First-principles data

Crystal	Symmetry	System	Theory	Remark	Result
Sr2SeS	P4/mmm	holes	r2SCAN with spin–orbit coupling	-	(PF/τ)_max (300 K) 6.5 ×10¹⁰ W/(m K² s); (PF/τ)_max (600 K) 23 ×10¹⁰ W/(m K² s); (PF/τ)_max (900 K) 47 ×10¹⁰ W/(m K² s)
TaRh3Al2	P4/mmm, tetragonal	-	r²SCAN	-	electrical resistivity along the a axis at 300 K 8.8 micro-ohm cm; resistivity parallel to c at 300 K 7.7 micro-ohm cm
γ′-gallium monoselenide	-	-	r2SCAN+rVV10	-	shear modulus of elasticity 20 GPa; tensile modulus 50 GPa
MgMnMo2N4	P2/c	at 600 K	r²SCAN	-	lattice thermal conductivity 12 W/mK; lattice thermal conductivity κ_l in the absence of isotopic disorder 13 W/mK; phonon thermal conductivity for a grain size of 100 nm 11 W/mK; phonon thermal diffusivity 3.3 mm²/s; isochoric heat capacity Cv 3.79 MJ/(m³ K); heat-capacity-weighted anharmonic linewidth-to-frequency ratio in percent 1.3
SrSc2O4	Fd-3m	-	PBEsol	-	static dielectric constant 20.9
KYHg2F8	Pmmm, orthorhombic	-	r²SCAN	-	formation energy relative to the convex hull 44 meV per atom; cohesive energy of the solid 3.85 eV/atom; theoretical density 6.38 g cm⁻³; E_form (SOC) -2.763 eV/atom
Ta4V2C3	P3m1, trigonal	-	PET-OMAD-S (machine-learned potential)	-	bulk modulus B_0 226 GPa
AgScS2	P-3m1, trigonal	substitutional Mn impurity at the Sc site (Mn_{Sc})	r2SCAN with HSE06 band edges	-	emission linewidth at 300 K for electron capture by the 0 charge state 0.37 eV
TiFeCoGe	F-43m, cubic	-	r²SCAN	-	shear modulus of elasticity 108 GPa; tensile modulus 271 GPa; Poisson's coefficient ν 0.25; theoretical density 7.98 g cm⁻³; incompressibility K 183 GPa; universal elastic anisotropy index 0.16
Co2AlO4	Imma, orthorhombic	-	r2SCAN+U	-	average electron effective mass 0.97 m_0
BaAgB9O15	R3c, rhombohedral	-	r²SCAN	-	B–O nearest-neighbor distance 1.35 Å; Ag–O nearest-neighbor distance 2.43 Å; Ba–O nearest-neighbor distance 2.83 Å
KNaNb2Se6	Cmm2	-	PBEsol	-	theoretical density 4.711 g cm⁻³; average distance from each atom to its closest neighbor 2.602 Å; lattice parameter a 9.126 Å; b-axis length 9.205 Å; lattice parameter c 6.057 Å; avg. 1NN shell distance (Se site) 2.636 Å
Ta2V4Ge3C3	C2/c	-	r²SCAN	-	average QTAIM charge of Ta 1.56 e; average QTAIM charge of V 1.26 e; average QTAIM charge of Ge -0.85 e; average QTAIM charge of C -1.87 e
AgGaTeSe	Cc, monoclinic	-	r2SCAN with spin–orbit coupling	The undoped crystal's own electrons and holes change the coefficient by 10 μV/K or more up to 10¹⁸ per cm³ at 900 K, and the second set's often at heavier doping and lower temperature too. Those values hang on the gap, and on giving electrons and holes the same relaxation time. r2SCAN usually makes a gap too narrow. HSE06 gives these bands a gap of 1.20 eV	S (undoped, highest-σ direction, 600 K) -370 μV K⁻¹; S (undoped, highest-σ direction, 900 K) -290 μV K⁻¹; thermoelectric power of the undoped crystal along its second-best conducting axis at 600 K -443 μV K⁻¹; thermoelectric power of the undoped crystal along its second-best conducting axis at 900 K -296 μV K⁻¹; undoped Seebeck coefficient along the third-best conducting direction at 600 K -448 μV K⁻¹; undoped Seebeck coefficient along the third-best conducting direction at 900 K -308 μV K⁻¹
ordered AgIn0.5Ga0.5O2	P-3m1, trigonal	In antisite on the Ga site (In_{Ga}), in equilibrium with the phases into which the crystal would decompose	r2SCAN with HSE06 band edges	Its formation energy is below zero at every Fermi level, so either the crystal takes up this defect in bulk, or a competing phase that would limit it isn't listed	E_form at the VBM (q = 0) -0.35 eV
monoclinic NbTe2 (20-1) on top of hexagonal ZnS (10-10) [4H polytype]	-	-	r2SCAN+rVV10	-	shortest distance across the interface 2.77 Å; interfacial dipole energy -0.51 eV